DFT results

DFT (r2SCAN) predicts that MgBeH4 (Pnma) has a unit cell volume (Z = 4) of 235.9 Å³.
MACE-MPA-0+D3(BJ) (machine-learned potential) gives B4N3P (P-6m2) a unit cell volume (8 atoms) of 79.61 Å³ and a volume per atom of 9.951 Å³.